{"formula": "Br9CsK2Sb2", "sg": "P-3m1, #164", "xc": "r2SCAN+rVV10", "hole mass (in the ab plane) [m_e]": 1.9, "hole mass (along c) [m_e]": 0.34}